{"formula": "LaCe2GeN5", "sg": "I4/mcm", "xc": "r²SCAN", "average volume per atom [A^3/atom]": 14}
{"formula": "Dy2Mo2O7", "sg": "I4_1/a", "xc": "r²SCAN+U", "CBM effective mass [m0]": 1.80}
{"formula": "Cu2ZnSnSe3S", "sg": "P1", "case": "at 300 K", "xc": "r²SCAN", "phonon frequency below which 50% of the heat is carried [cm-1]": 28, "phonon frequency below which 90% of the heat is carried [cm-1]": 62}
{"formula": "AlTaO4 (aluminum orthotantalate)", "sg": "Cmmm", "xc": "HSE06", "calculated minimum direct energy gap [eV]": 3.49, "calculated Eg^SOC [eV]": 3.50}
{"formula": "Nb4NiBi2", "sg": "I4/mcm", "xc": "r²SCAN", "single-crystal elastic constant C11 [GPa]": 167, "single-crystal elastic constant C12 [GPa]": 59.3, "single-crystal elastic constant C13 [GPa]": 89.6, "single-crystal elastic constant C33 [GPa]": 257, "single-crystal elastic constant C44 [GPa]": 60.1, "single-crystal elastic constant C66 [GPa]": 47.2}
{"formula": "Sr2GaSiP", "sg": "P2_1/m", "case": "vacant Si site", "xc": "HSE06", "remark": "further charges may be stable", "transition level ε(+/2+) measured from the VBM [eV]": 0.39, "transition level ε(+/2+) measured down from the CBM [eV]": 0.05, "transition level ε(0/+) measured from the VBM [eV]": 0.43, "transition level ε(0/+) measured down from the CBM [eV]": 0.01}
{"formula": "Hf2TiCrN4", "sg": "Pmm2", "case": "+0.8% biaxial strain in the (100) plane", "xc": "r²SCAN", "calculated electronic band gap [eV]": 0.0}
{"formula": "(111) BaGd2O4 surface", "sg": "Fd-3m", "case": "top layer a half-occupied layer of Gd, then Ba, from the bulk band edges", "xc": "r²SCAN", "surface electron affinity [eV]": -1.4}
{"formula": "Y3Pd3Zn8", "sg": "Immm", "xc": "r²SCAN", "absorption cross section per unit volume of a small sphere in water from 400 to 700 nm [μm²/μm³]": 22, "absorption cross section per unit volume of a small sphere in water from 700 to 1350 nm [μm²/μm³]": 4.1}
{"formula": "AgCuZnSnTe4", "sg": "I-4", "xc": "r²SCAN+SOC", "remark": "The undoped crystal's own electrons and holes change the coefficient by 10 μV/K or more up to 10²⁰ per cm³ at 300 K, up to 10²⁰ at 600 K and up to 10²⁰ at 900 K, and the second set's often at heavier doping and lower temperature too. Those values, of which some even have their sign reversed, hang on the overlap, and on giving electrons and holes the same relaxation time. r2SCAN can close a real gap. HSE06 gives these bands a gap of 0.24 eV", "intrinsic carrier density at 300 K [cm^-3]": 3.2e+19, "intrinsic carrier density at 600 K [cm^-3]": 5.2e+19, "intrinsic carrier density at 900 K [cm^-3]": 8.5e+19}
{"formula": "CaAg2O4", "sg": "I4_1/a", "case": "O-site N", "xc": "r²SCAN with HSE06 band edges", "number of unpaired electrons (q = +2)": 1, "number of unpaired electrons (q = +1)": 0.00, "number of unpaired electrons (q = 0)": 1}
{"formula": "Ag2CuAsO4", "sg": "P1", "case": "electrons", "xc": "HSE06+SOC", "Seebeck coefficient S at T = 300 K and doping concentration 1e+18 cm⁻³ [μV K⁻¹]": -443, "Seebeck coefficient S at T = 300 K and doping concentration 1e+19 cm⁻³ [μV K⁻¹]": -249, "Seebeck coefficient S at T = 300 K and doping concentration 1e+20 cm⁻³ [μV K⁻¹]": -85}
{"formula": "ordered Mg0.25Hg0.75S", "sg": "P-43m", "case": "hole self-trapping", "xc": "r²SCAN+rVV10", "remark": "no self-trapped carrier was found", "self-trapping energy [eV]": 0.00}
{"formula": "Cs2ZrTe3O12", "sg": "R-3m", "xc": "r²SCAN", "density-of-states mass of conduction electrons [m0]": 0.49, "effective density of states at the conduction band edge at 300 K [cm^-3]": 8.6e+18, "energy separation to the next conduction band [eV]": 2.83, "hole eff. mass [m0]": 2.9, "m*_DOS,h [m0]": 8.2, "hole effective density of states (Nv) at 300 K [cm^-3]": 5.9e+20}
{"formula": "Ag3BiCd2O6", "sg": "C2/m", "case": "at 300 K", "xc": "r²SCAN", "median free path ℓ of the phonons that carry heat [nm]": 79, "median group velocity of heat-carrying phonons [km s⁻¹]": 2.3, "median relaxation time τ of the heat carriers [ps]": 35}
{"formula": "YbTe3O8", "sg": "P-1", "xc": "r²SCAN", "ΔHf [eV/atom]": -1.6}